DFT-r2SCAN run on Ni6Pt (C2/m) finished: volume of the conventional unit cell (Z = 2) = 159.2 Å³
PET-OMAD-S (machine-learned potential) run on AgTaO3 (C2/m) finished: unit cell volume = 575.1 Å³, number of atoms in the cell = 40